DFT results

Within DFT (LDA), Fe₆ZnGe (No. 123) is found to have a density of states within about 0.2 eV of the Fermi level of 0.676 states/eV per atom, a spin polarisation near the Fermi level of -1.49 % and a largest spin moment on one atom of 2.339 μB. A substitutional Au dopant (Au_C) in diamond (C) (under the most favorable growth conditions for the defect) was studied in r2SCAN with HSE06 band edges, where its formation energy with Fermi level in mid gap equals 15.82 eV. Within r2SCAN + SOC, La₁₂Co₆Al (No. 204) is found to have a magnetic anisotropy constant of 0.10 MJ/m³ and a magnetic anisotropy energy of 0.056 meV per magnetic atom. TiPt₂Se₄Te₂ (No. 164) (under uniaxial strain of +2% in the [11-20] direction) was studied in HSE06+D3(BJ), where its magnetic moment equals 0.04 μB/atom. Within r2SCAN with HSE06 band edges, a native Bi interstitial (Biᵢ) in alpha-Bi₂Mo₃O₁₂ (under the most favorable growth conditions for the defect) (remark: further charges may be stable) is found to have a formation energy with Fermi level at valence band top (charge +3) of -6.33 eV, a formation energy with Fermi level at valence band top (charge +2) of -3.63 eV and a formation energy with Fermi level at valence band top (charge +1) of -0.31 eV. Within r2SCAN+rVV10, Tb₇CoI₁₂ (No. 148) is found to have an electron mass (in the ab plane) of 4.2 m_e and an electron mass (along c) of 1.4 m_e. Within r2SCAN + SOC, electrons in wurtzite AlP (P63mc) is found to have a highest power factor over relaxation time (with a coefficient of at least 100 microvolt per K, 300 K) of 24 ×10¹⁰ W/(m K² s). Within DFT-r2SCAN, the (110) SrGeV₂O₈ surface (No. 12) (thickness t = 9.2 Å) is found to have a surface ionization energy of 8.54 eV. Within DFT-r2SCAN, columbite-type MgV₂O₆ is found to have an electron Frohlich coupling of 4.57, a hole Frohlich coupling of 3.42, a hole polaron binding of 284 meV and a mean longitudinal polar phonon of 79 meV. Rb₂Sb₂OF₁₀ (No. 14) was studied in DFT-r2SCAN, where its nearest neighbours (Sb–F) equals 1.89 Å, its nearest neighbours (Sb–O) equals 1.92 Å and its nearest neighbours (Rb–F) equals 2.84 Å. Within DFT-r2SCAN, LaNiRhB₂C (No. 119) is found to have a plasma frequency of 3.92 eV, a rms Fermi velocity of 6.58 ×10⁵ m/s, a resistivity times mean free path of 22.0 ×10⁻¹⁶ Ω m², a lowest plasma frequency of 3.74 eV, a highest plasma frequency of 4.28 eV and a resistivity times mean free path along best axis of 17.6 ×10⁻¹⁶ Ω m². C₁₆H₁₆N₂S₄ (No. 2) (at p = 4 GPa) was studied in r2SCAN+D3(BJ)-ATM, where its electron effective mass equals 1.61 m_e. Within r2SCAN with HSE06 band edges, an I-on-Se substitution (I_Se) in cubic RuSe₂ (under the most favorable growth conditions for the defect) is found to have a formation energy with Fermi level in mid gap of 1.45 eV. RbKNbCl6 (P-31c) was studied in r2SCAN+rVV10, where its electron mass (in the ab plane) equals 14 m_e and its electron mass (along c) equals 12 m_e. GeSiO4 (C2221) was studied in DFT-r2SCAN, where its magnetic moment equals 0.00 μB/atom. NaSnBr₃ (No. 36) (+1% isotropic strain within the (010) plane) was studied in r2SCAN+rVV10, where its lowest optical phonon at the zone centre (negative if imaginary) equals 29.27 cm⁻¹.